Computed values

r2SCAN run on cubic Ti3BiN (Pm-3m, #221) finished: volume of the conventional unit cell = 76.85 Å³, number of atoms in the cell = 5